Simulation summary

* AgLa₂LiO₂Se₂ (space group P-4m2): hybrid DFT (HSE06) cell volume V 156.0 Å³, number of formula units Z 1
* Br₂F₄Ir (space group C2/m): DFT (r2SCAN) cell volume V (14 atoms) 251.2 Å³
* O₄TiV (space group Imm2): DFT-PBE cell volume V (Z = 2) 136.9 Å³
* mitrofanovite Pt₃Te₄: optB86b-vdW cell volume V (hexagonal axes) 500.0 Å³, number of atoms in the cell 21
* LaN₃Sc₂ (space group Imm2): DFT (r2SCAN) cell volume V 2129 Å³, number of formula units Z 26
* FeSi-type ruthenium monosilicide: DFT (LDA) cell volume V 102.2 Å³, number of formula units Z 4, volume per atom 12.78 Å³
* CdO₃Sn₂ (space group C2/m): r2SCAN+D3(BJ)-ATM cell volume V (24 atoms) 419.8 Å³
* BaSrNb4O12 (space group P2/m): DFT-PBEsol cell volume V 241.7 Å³, number of atoms in the cell 18, volume per atom 13.43 Å³
* K2HfTaO6 (space group I4/mmm): DFT (r2SCAN) cell volume V (Z = 2) 268.8 Å³, volume per atom 13.44 Å³
* CrCuNb₂ (space group Fm-3m): PET-OMAD-S (machine-learned potential) cell volume V 234.3 Å³, number of formula units Z 4, volume per atom 14.64 Å³
* AlAs₂B₄N₃ (space group Cm): rev-vdW-DF2 cell volume V (20 atoms) 264.6 Å³
* LiBe2InTe4 (space group I-4): r2SCAN+rVV10 cell volume V (Z = 2) 428.6 Å³